DFT results

Compound & Symmetry & Theory & Result \\
\hline
pseudobrookite cobalt dititanate & - & r2SCAN+rVV10 & unit cell volume (32 atoms) 360.6 Å³ \\
TiAuCu₂ & No. 123 & PET-OMat-S (machine-learned potential) & unit cell volume (Z = 1) 58.53 Å³; volume per atom 14.63 Å³ \\
Na₂PdO₂ & No. 71 & r2SCAN & unit cell volume (Z = 2) 134.5 Å³ \\
PtCuAl3 & P3m1 & PBEsol & unit cell volume (5 atoms) 76.74 Å³ \\
orthorhombic distrontium germanide & No. 62 & PBE & unit cell volume (12 atoms) 411.4 Å³; volume per atom 34.28 Å³ \\
cubic Laves phase HfZn₂ & - & PET-MAD-S 1.6 (machine-learned potential) & unit cell volume (24 atoms) 382.6 Å³ \\
Ag₂S (disilver sulfide) & No. 29 & r2SCAN & unit cell volume (Z = 4) 250.9 Å³; volume per atom 20.91 Å³ \\
Mg₂PbSnSe₄ & No. 25 & r2SCAN & unit cell volume (8 atoms) 198.3 Å³ \\
MoNbAs₃ & No. 12 & PET-OMAD-S (machine-learned potential) & unit cell volume 356.4 Å³; number of atoms in the cell 20 \\
Fe₂Br₅F & No. 15 & r2SCAN+U+rVV10 & unit cell volume 833.0 Å³; number of atoms in the cell 32 \\
Pd₃Bi₂Se₂ & No. 12 & PBEsol & unit cell volume 597.5 Å³; number of formula units Z 4 \\
Sr₃Zn₃Ga₈ & No. 71 & r2SCAN & unit cell volume (28 atoms) 572.6 Å³; volume per atom 20.45 Å³ \\
MoAs₂Te₂ & No. 156 & HSE06 & unit cell volume 145.1 Å³; number of atoms in the cell 5 \\
CsNaPdO₂ & No. 12 & LDA & unit cell volume 352.1 Å³; number of atoms in the cell 20 \\
MgTi2O5 & Cmcm & PET-OMAD-S (machine-learned potential) & unit cell volume 416.5 Å³; number of atoms in the cell 32 \\
Sc5HfN5 & C2/m & r2SCAN & unit cell volume 275.4 Å³; number of atoms in the cell 22 \\